Simulation summary

Calculations on tetragonal Ba4Ge3O10 (space group I4/mmm) (under uniaxial strain of -1.5% in the [110] direction) with LC-ωPBE yield a calculated Eg (direct) of 7.748 eV, a strain-induced change in total energy of 2.663 meV atom⁻¹ and a σ (uniaxial, tension positive) of -4.480 GPa.